Simulation summary

crystal  space group  functional  CIELAB lightness  CIELAB a*  CIELAB yellow-blue coordinate b*  CIELAB chroma C*
Al1 Ba2 Pd6 Sn1  C2/m  r2SCAN  77  -1  -2  2
In4I4Br  C2/m  r2SCAN+rVV10  60  -6  0.00  6